{"compound": "alpha-BaSn(PO4)2", "method": "r²SCAN", "crystallographic density Dx [g/cc]": 4.34, "energy above the convex hull of competing phases [meV atom⁻¹]": -29, "energy of cohesion [eV/atom]": 5.49, "experiment": "density = 4.369 g/cm³ (single crystal, 298 K, X-ray density, single-crystal X-ray diffraction)"}
{"compound": "CuNi3O6", "space_group": "No. 65", "method": "r²SCAN", "crystallographic density Dx [g/cc]": 6.13, "energy above the convex hull of competing phases [meV atom⁻¹]": 37, "energy of cohesion [eV/atom]": 4.42, "DOS(EF) [per eV per atom]": 0.16}
{"compound": "Lu2CrO6", "space_group": "C2/c", "method": "r²SCAN", "crystallographic density Dx [g/cc]": 7.61, "energy above the convex hull of competing phases [meV atom⁻¹]": 13, "energy of cohesion [eV/atom]": 6.20}
{"compound": "Sc7Ru2Se2", "space_group": "Imm2", "method": "r²SCAN", "crystallographic density Dx [g/cc]": 5.05}
{"compound": "Sr3As2S6", "space_group": "No. 161", "method": "optB86b-vdW", "crystallographic density Dx [g/cc]": 3.69, "energy above the convex hull of competing phases [meV atom⁻¹]": 24}
{"compound": "RbScO2", "space_group": "No. 33", "method": "r²SCAN", "crystallographic density Dx [g/cc]": 3.48, "energy above the convex hull of competing phases [meV atom⁻¹]": 23, "energy of cohesion [eV/atom]": 5.53}
{"compound": "Co11Si5", "space_group": "No. 221", "method": "r²SCAN", "crystallographic density Dx [g/cc]": 7.749, "mean nearest-neighbour (NN) spacing [Å]": 2.379, "lattice constant a [Å]": 5.529, "⟨dNN⟩ (Co site, 8-fold coordination) [Å]": 2.397}
{"compound": "Sc3CoCu2Al3", "space_group": "No. 189", "method": "r²SCAN", "crystallographic density Dx [g/cc]": 4.567, "mean nearest-neighbour (NN) spacing [Å]": 2.592, "lattice constant a [Å]": 6.832, "c-axis length [Å]": 3.614, "⟨dNN⟩ (Co site, 9-fold coordination) [Å]": 2.566}